| Formula | Theory | Remark | Cahill-Pohl minimum thermal conductivity at 300 K [W/(m K)] | Cahill-Pohl minimum thermal conductivity at high temperature [W/(m K)] | Longitudinal speed of sound [km/s] | Transverse speed of sound [km/s] |
|---|---|---|---|---|---|---|
| amorphous Ge0.3Se0.26S0.23Sb0.21 | r2SCAN+rVV10 | a learned potential made the glass; its conductivities tend to be high | 0.34 | 0.35 | 2.72 | 1.52 |
| amorphous Ta0.51Ti0.49O2.25 | r2SCAN+rVV10 | a learned potential made the glass | 0.91 | 1.0 | 4.72 | 2.56 |
| amorphous hafnium silicon aluminum oxynitride (Hf0.54Si0.39Al0.07O0.786N0.786) | r2SCAN+rVV10 | a learned potential made the glass | 1.0 | 1.2 | 5.32 | 2.87 |
| amorphous BCH (atomic ratio B:C:H = 8:86:6, density 3.199 g/cm³) | r2SCAN+rVV10 | a learned potential made the glass; the glass is under strong stress | 1.8 | 6.2 | 16.1 | 10.1 |
| amorphous S0.5Te0.37Sb0.08Ge0.05 | r2SCAN+rVV10 | a learned potential made the glass; its conductivities tend to be high | 0.27 | 0.28 | 2.34 | 1.26 |
| amorphous indium gallium oxide (In0.67Ga0.33O1.5) | r2SCAN+rVV10 | a learned potential made the glass | 0.89 | 0.98 | 4.79 | 2.45 |
| amorphous Ta0.58Pb0.36Nb0.06O1.96 | r2SCAN+rVV10 | a learned potential made the glass | 0.55 | 0.58 | 3.18 | 1.65 |
| amorphous Sn65Ga29In6 oxide | r2SCAN+rVV10 | a learned potential made the glass | 1.0 | 1.2 | 5.54 | 2.86 |
| amorphous Se0.34Te0.29Ge0.27Sb0.1 | r2SCAN+rVV10 | a learned potential made the glass; its conductivities tend to be high | 0.26 | 0.26 | 2.27 | 1.21 |
| amorphous As30Ge11Te59 | r2SCAN+rVV10 | a learned potential made the glass; its conductivities tend to be high | 0.24 | 0.24 | 2.18 | 1.17 |
| amorphous B67Si24N9 at 2.292 g/cm³ | r2SCAN+rVV10 | a learned potential made the glass | 1.6 | 2.4 | 9.74 | 5.88 |
| amorphous Se0.31Te0.28Ge0.22As0.19 | r2SCAN+rVV10 | a learned potential made the glass; its conductivities tend to be high | 0.27 | 0.28 | 2.33 | 1.30 |
| amorphous Te0.75As0.14Sn0.11 | r2SCAN+rVV10 | a learned potential made the glass; its conductivities tend to be high | 0.24 | 0.24 | 2.22 | 1.17 |
| amorphous Sn45In32Ga23 oxide | r2SCAN+rVV10 | a learned potential made the glass | 0.95 | 1.1 | 5.07 | 2.64 |
| amorphous silicon-carbon (36 at.% Si and 64 at.% C, density 2.861 g/cm³) | r2SCAN+rVV10 | a learned potential made the glass | 1.7 | 2.8 | 10.9 | 6.55 |
| amorphous Al0.75Ge0.2Zr0.05O1.63 | r2SCAN+rVV10 | a learned potential made the glass | 1.3 | 1.6 | 6.92 | 3.69 |
| amorphous In0.59Al0.32Zn0.09O1.46 | r2SCAN+rVV10 | a learned potential made the glass | 0.97 | 1.1 | 5.30 | 2.66 |
| amorphous Ge23Sb18Se41Te18 | r2SCAN+rVV10 | a learned potential made the glass; its conductivities tend to be high | 0.28 | 0.28 | 2.36 | 1.29 |
| amorphous In72Si22Ge6 oxide | r2SCAN+rVV10 | a learned potential made the glass | 0.90 | 1.0 | 4.96 | 2.51 |
| amorphous Si50Mg27Y23 oxide | r2SCAN+rVV10 | a learned potential made the glass | 1.1 | 1.4 | 6.31 | 3.39 |
| amorphous Hf0.57Ta0.29Zr0.14O2.15 | r2SCAN+rVV10 | a learned potential made the glass | 0.87 | 0.96 | 4.60 | 2.44 |
| amorphous Ta0.31Ti0.27Zr0.27Y0.15O2.08 | r2SCAN+rVV10 | a learned potential made the glass | 0.97 | 1.1 | 5.10 | 2.73 |
| amorphous Si61Y39 oxynitride with 29% N | r2SCAN+rVV10 | a learned potential made the glass | 1.1 | 1.3 | 6.34 | 3.38 |
| amorphous Sn0.58Al0.23In0.19O1.79 | r2SCAN+rVV10 | a learned potential made the glass | 1.0 | 1.2 | 5.66 | 2.94 |
| amorphous Zr81Ba19 oxide | r2SCAN+rVV10 | a learned potential made the glass | 0.92 | 1.0 | 5.36 | 2.76 |
| amorphous Ge40Se52Te8 | r2SCAN+rVV10 | a learned potential made the glass; its conductivities tend to be high | 0.31 | 0.31 | 2.49 | 1.38 |
| amorphous Si0.61La0.3B0.09O1.8 | r2SCAN+rVV10 | a learned potential made the glass | 0.87 | 0.96 | 4.79 | 2.64 |
| amorphous Ta0.73Hf0.19Nb0.08O2.4 | r2SCAN+rVV10 | a learned potential made the glass | 0.80 | 0.86 | 4.23 | 2.32 |
| amorphous As31Ge17Se29Te23 | r2SCAN+rVV10 | a learned potential made the glass; its conductivities tend to be high | 0.26 | 0.27 | 2.26 | 1.22 |
| amorphous silicon yttrium aluminum oxynitride (Si0.39Y0.36Al0.25O1.233N0.308) | r2SCAN+rVV10 | a learned potential made the glass | 1.2 | 1.4 | 6.44 | 3.56 |
| amorphous In0.42Sn0.4W0.18O1.97 | r2SCAN+rVV10 | a learned potential made the glass | 0.85 | 0.93 | 4.61 | 2.40 |
| amorphous Ga12Se53S35 | r2SCAN+rVV10 | a learned potential made the glass; its conductivities tend to be high | 0.30 | 0.31 | 2.43 | 1.30 |